Within rev-vdW-DF2, Rb3KSr3Bi(CO3)4SF3 [Pmm2] is found to have a cell volume of 481.6 Å³ and a number of formula units Z of 1.
SiSe₂ [Pa3̄, #205] was studied in MACE-MPA-0 (machine-learned potential), where its cell volume (12 atoms) equals 243.4 Å³.
stannite CuZn₂InS₄ was studied in GGA-PBEsol, where its cell volume equals 320.0 Å³, its number of atoms in the cell equals 16 and its volume per atom equals 20.00 Å³.
Within r2SCAN+rVV10, Cs2CdZnP2 [Ibam] is found to have a cell volume of 657.1 Å³ and a number of atoms in the cell of 24.
In₂VPO₈ [Amm2, #38] was studied in r²SCAN, where its cell volume (Z = 2) equals 308.5 Å³.
Within GGA-PBEsol, Na₂Li₂PbSb₂ [R3̄m, #166] is found to have a cell volume (hexagonal axes, 21 atoms) of 530.7 Å³.
Within PET-OMat-S (machine-learned potential), cubic perovskite YRh₃B is found to have a cell volume of 73.95 Å³, a number of formula units Z of 1 and a volume per atom of 14.79 Å³.
C₁₄H₉Cl₂NO [P2₁, #4] was studied in r2SCAN+rVV10, where its cell volume (Z = 2) equals 579.4 Å³.
SbBN₂ [Cmm2, #35] was studied in rev-vdW-DF2, where its cell volume (8 atoms) equals 101.7 Å³.
NaTl₂YBr₆ [P2₁/c, #14] was studied in r2SCAN+rVV10, where its cell volume (20 atoms) equals 642.2 Å³.
Within r2SCAN+rVV10, Ni2Bi [Cmcm] is found to have a cell volume (12 atoms) of 212.5 Å³ and a volume per atom of 17.71 Å³.
Within GGA-PBEsol, Sr2ZrHfO6 [P4mm] is found to have a cell volume of 139.8 Å³, a number of formula units Z of 1 and a volume per atom of 13.98 Å³.
Within GGA-PBEsol, Ag₆InSn [P4/mmm, #123] is found to have a cell volume of 143.9 Å³, a number of atoms in the cell of 8 and a volume per atom of 17.99 Å³.
Within GGA-PBEsol, YInAlN₃ [Imm2, #44] is found to have a cell volume of 142.1 Å³ and a number of atoms in the cell of 12.
PrAlO3 [R-3c] was studied in r2SCAN+D4, where its cell volume (hexagonal axes, Z = 6) equals 320.4 Å³.
MgZn₅S₆ [R3, #146] was studied in BLYP, where its cell volume (hexagonal axes, Z = 3) equals 795.8 Å³.
Pb₂SSe [P4̄m2, #115] was studied in rSCAN, where its cell volume equals 302.2 Å³ and its number of atoms in the cell equals 8.
Si₂GeO₆ [C2, #5] was studied in GGA-PBE, where its cell volume (18 atoms) equals 245.8 Å³ and its volume per atom equals 13.65 Å³.
Within r²SCAN, NaSi₂O₄(OH)·H₂O [Fdd2, #43] is found to have a cell volume of 2066 Å³, a number of atoms in the cell of 192 and a volume per atom of 10.76 Å³.
Within r2SCAN+rVV10, Ti₂WIn [Fm3̄m, #225] is found to have a cell volume (Z = 4) of 271.0 Å³.
Within r2SCAN+U, 12R-Cs₂NaCrF₆ is found to have a cell volume (hexagonal axes, 60 atoms) of 1018 Å³.
Sb17S27 [P1] was studied in r²SCAN, where its cell volume equals 1206 Å³ and its number of formula units Z equals 1.
Zn4S3Se [P3m1] was studied in CHGNet 0.3.0 (machine-learned potential), where its cell volume (8 atoms) equals 168.1 Å³.
Within r2SCAN+SOC, KAgTe [P6̄m2, #187] is found to have a cell volume (3 atoms) of 97.34 Å³.